We ran r²SCAN on SrBaGe<sub>2</sub>Se<sub>4</sub> (P2/m) and found that its mean distance from the Ge site to its 6 nearest neighbours is 2.926 Å.